Calculated properties

GGA-PBEsol run on Ba3Ni2O6 (I4/mmm), (101) surface, 7.6 Å film finished: computed VBM–CBM gap = 0.00 eV
r2SCAN+SOC run on MgTiIrGa (F-43m) finished: computed VBM–CBM gap = 1.17 eV
r2SCAN meta-GGA run on Ti5Zn3 (Cmmm) finished: computed VBM–CBM gap = 0.00 eV
HSE06 hybrid DFT run on ScAlTa2O8 (Imm2) finished: computed VBM–CBM gap = 4.40 eV
HSE06 hybrid DFT run on Fr2V3O8 (P4bm) finished: computed VBM–CBM gap = 3.09 eV
r2SCAN meta-GGA run on Sr2AuGeSi2 (Fmmm) finished: computed VBM–CBM gap = 0.00 eV
HSE06 hybrid DFT run on Cd2(SeO4)(OH)2 (C2/c) finished: computed VBM–CBM gap = 3.85 eV
HSE06 hybrid DFT run on CsCa2Cr2H11 (I4/mmm) finished: computed VBM–CBM gap = 4.39 eV